Calculated properties

Compound & Symmetry & Method & Result \\
\hline
AgScPbO4 & I-4 & SevenNet-l3i5 (machine-learned potential) & conventional cell volume (Z = 2) 272.5 Å³ \\
ZrAu$_2$ & No. 139 & GGA-PBEsol & unit cell volume 109.4 Å³; number of formula units Z 2 \\
orthorhombic silver selenogallate & - & GGA-PBE & unit cell volume (16 atoms) 412.8 Å³ \\
HfSiC$_2$ & No. 156 & MACE-MPA-0 (machine-learned potential) & unit-cell volume 156.9 Å³; number of atoms in the cell 12 \\